Computed values

Crystal; Symmetry; Theory; ħω_ph at 50% of cumulative ρ(77 K) [meV]
NiCuAuZn; Pmmm, No. 47; PBEsol with spin–orbit coupling; 12
γ′-Cu3Al; -; r2SCAN; 16